* V$_2$O$_2$(OH)$_3$ [Cm]: hybrid DFT (HSE06) maximum absolute local magnetic moment on V (atomic-sphere integration) 1.40 Bohr magnetons, maximum absolute local magnetic moment on O (atomic-sphere integration) 0.19 Bohr magnetons
* Cs$_2$VOF$_4$·H$_2$O [C2/c]: hybrid DFT (HSE06) maximum absolute local magnetic moment on V (atomic-sphere integration) 0.73 Bohr magnetons
* BaGeRuO5 [C2/c]: hybrid DFT (HSE06) maximum absolute local magnetic moment on Ru (atomic-sphere integration) 0.96 Bohr magnetons
* Li$_2$CuSiS$_4$ [Pmn2$_1$]: hybrid DFT (HSE06) maximum absolute local magnetic moment on Cu (atomic-sphere integration) 0.51 Bohr magnetons, maximum absolute local magnetic moment on S (atomic-sphere integration) 0.10 Bohr magnetons
* BaSr$_2$O [Fd$\bar{3}$m]: hybrid DFT (HSE06) maximum absolute local magnetic moment on Ba (atomic-sphere integration) 0.23 Bohr magnetons
* Rb$_2$IrBrCl$_5$ [I4mm]: hybrid DFT (HSE06) maximum absolute local magnetic moment on Ir (atomic-sphere integration) 0.61 Bohr magnetons
* Ca2LuWO6 [C2/m]: hybrid DFT (HSE06) maximum absolute local magnetic moment on W (atomic-sphere integration) 0.42 Bohr magnetons
* rhombohedral sodium barium manganese iodide (Na2BaMnI6) [R3, No. 146]: hybrid DFT (HSE06) maximum absolute local magnetic moment on Mn (atomic-sphere integration) 4.65 Bohr magnetons
* K$_2$LiPa$_3$S$_8$ [Cm]: hybrid DFT (HSE06) maximum absolute local magnetic moment on Pa (atomic-sphere integration) 0.90 Bohr magnetons
* Al2TiBr8 [C2/c]: hybrid DFT (HSE06) maximum absolute local magnetic moment on Ti (atomic-sphere integration) 1.63 Bohr magnetons
* BiZnCrO$_5$ [P2$_1$/c]: hybrid DFT (HSE06) maximum absolute local magnetic moment on Cr (atomic-sphere integration) 0.78 Bohr magnetons
* CaInIrO$_6$ [P$\bar{3}$1c]: hybrid DFT (HSE06) maximum absolute local magnetic moment on Ir (atomic-sphere integration) 0.78 Bohr magnetons, maximum absolute local magnetic moment on O (atomic-sphere integration) 0.12 Bohr magnetons
* Ag$_2$HgNpO$_6$ [P$\bar{1}$]: hybrid DFT (HSE06) maximum absolute local magnetic moment on Ag (atomic-sphere integration) 0.22 Bohr magnetons, maximum absolute local magnetic moment on O (atomic-sphere integration) 0.20 Bohr magnetons
* FeAs$_3$O$_9$ [Cc]: hybrid DFT (HSE06) maximum absolute local magnetic moment on Fe (atomic-sphere integration) 4.10 Bohr magnetons
* LiFeHP2O7 [P-1]: hybrid DFT (HSE06) maximum absolute local magnetic moment on Fe (atomic-sphere integration) 3.43 Bohr magnetons
* MnSn$_5$Br$_{12}$ [C2/m]: hybrid DFT (HSE06) maximum absolute local magnetic moment on Mn (atomic-sphere integration) 4.58 Bohr magnetons
* CsCdCrCl6 [P312]: hybrid DFT (HSE06) maximum absolute local magnetic moment on Cr (atomic-sphere integration) 2.77 Bohr magnetons
* Ti$_2$O$_3$ [P$\bar{1}$]: hybrid DFT (HSE06) maximum absolute local magnetic moment on Ti (atomic-sphere integration) 0.65 Bohr magnetons
* Sr$_2$RuNbO$_6$ [P4/mmm]: hybrid DFT (HSE06) maximum absolute local magnetic moment on Ru (atomic-sphere integration) 0.67 Bohr magnetons, maximum absolute local magnetic moment on O (atomic-sphere integration) 0.12 Bohr magnetons
* NaCaCrCl$_6$ [P$\bar{3}$1c]: hybrid DFT (HSE06) maximum absolute local magnetic moment on Cr (atomic-sphere integration) 2.77 Bohr magnetons
* Rb2RhF6 [P-3m1]: hybrid DFT (HSE06) maximum absolute local magnetic moment on Rh (atomic-sphere integration) 0.63 Bohr magnetons
* BaMo(BO$_3$)$_2$ [P$\bar{1}$]: hybrid DFT (HSE06) maximum absolute local magnetic moment on Mo (atomic-sphere integration) 1.11 Bohr magnetons
* Mn$_2$O$_3$F [Imma]: hybrid DFT (HSE06) maximum absolute local magnetic moment on Mn (atomic-sphere integration) 3.35 Bohr magnetons
* K$_2$LaNb$_6$Cl$_{18}$ [R$\bar{3}$]: hybrid DFT (HSE06) maximum absolute local magnetic moment on Nb (atomic-sphere integration) 0.11 Bohr magnetons
* Mg$_{14}$MnCrO$_{16}$ [Pmmm]: hybrid DFT (HSE06) maximum absolute local magnetic moment on Mn (atomic-sphere integration) 4.16 Bohr magnetons, maximum absolute local magnetic moment on Cr (atomic-sphere integration) 3.17 Bohr magnetons
* Cs$_2$SnVBr$_6$ [Fm$\bar{3}$m]: hybrid DFT (HSE06) maximum absolute local magnetic moment on V (atomic-sphere integration) 2.60 Bohr magnetons
* Ag3IrI2F6 [C2/m]: hybrid DFT (HSE06) maximum absolute local magnetic moment on Ir (atomic-sphere integration) 0.87 Bohr magnetons, maximum absolute local magnetic moment on F (atomic-sphere integration) 0.12 Bohr magnetons
* KCr(CO$_3$)(PO$_4$) [P2$_1$]: hybrid DFT (HSE06) maximum absolute local magnetic moment on Cr (atomic-sphere integration) 1.72 Bohr magnetons
* Fr$_2$PtSb [Amm2]: hybrid DFT (HSE06) maximum absolute local magnetic moment on Pt (atomic-sphere integration) 0.26 Bohr magnetons, maximum absolute local magnetic moment on Sb (atomic-sphere integration) 0.13 Bohr magnetons
* Sr3Ti2O6 [Immm]: hybrid DFT (HSE06) maximum absolute local magnetic moment on Ti (atomic-sphere integration) 0.42 Bohr magnetons
* InCr$_2$F$_6$ [C2]: hybrid DFT (HSE06) maximum absolute local magnetic moment on Cr (atomic-sphere integration) 3.16 Bohr magnetons
* Cs$_2$Cu$_3$TiF$_{12}$ [P2$_1$/c]: hybrid DFT (HSE06) maximum absolute local magnetic moment on Cu (atomic-sphere integration) 0.82 Bohr magnetons